Task: estimate the HSE06 result for Ni5AsTe2 in I4/mmm, no. 139 (remark: doubtful: it includes the strain energy of another functional's geometry).
Answer: E_form -0.24 eV/atom

Task: estimate the rev-vdW-DF2 result for Hf2TiSe6 in C2/m, no. 12.
Answer: E_form -1.27 eV/atom

Task: estimate the PBEsol result for RuIr in P4/mmm, no. 123.
Answer: E_form -0.03 eV/atom

Q: What does r2SCAN give for RhAsSe in P213, no. 198?
A: The E_form is -0.66 eV/atom.

Q: What does r2SCAN give for Sc3ZnAl2 in P4/mmm, no. 123?
A: The E_form is -0.48 eV/atom.

Task: estimate the PET-OMat-S (machine-learned potential) result for Pt2CuGa2 in P-3m1, no. 164.
Answer: E_form -0.46 eV/atom

Task: estimate the r2SCAN result for Li2CaMgAl2N4 in Pc, no. 7.
Answer: E_form -1.12 eV/atom

Task: estimate the r2SCAN+rVV10 result for BiSc3Te6 in Pmc21.
Answer: E_form -1.14 eV/atom